First-principles data

* AgCu4Ni2 (#44): r2SCAN conventional cell volume (14 atoms) 167.9 Å³
* HgGa4Bi4Te (R3m): HISS conventional cell volume (hexagonal axes, 30 atoms) 958.3 Å³, volume per atom 31.94 Å³
* PuIn3 (Pm-3m): r2SCAN conventional cell volume (Z = 1) 99.73 Å³, volume per atom 24.93 Å³
* lacunar spinel GeS8V4: r²SCAN+rVV10 conventional cell volume 922.5 Å³, number of atoms in the cell 52, volume per atom 17.74 Å³
* As3Cs2 (#69): HSE06 conventional cell volume (40 atoms) 1644 Å³
* BLiS4Zn2 (#26): HSE06 conventional cell volume 558.1 Å³, number of atoms in the cell 32
* CaMgAg2Au3 (C2): r2SCAN conventional cell volume 273.1 Å³, number of atoms in the cell 14
* cubic KCdF3 (Pm-3m): PBEsol conventional cell volume (Z = 1) 84.68 Å³, volume per atom 16.94 Å³